silver / PET-OMAD-S (machine-learned potential) / conventional cell volume: 66.40 Å³ / number of atoms in the cell: 4